Computed values

With DFT (PBEsol), we obtain for CuAgGa2Se4 in I-4 a conventional cell volume (Z = 2) of 369.0 Å³ and a volume per atom of 23.06 Å³. Calculations on SrLaAlTiO6 in Pmmm, #47 with r2SCAN meta-GGA yield a conventional cell volume of 113.9 Å³ and a number of atoms in the cell of 10.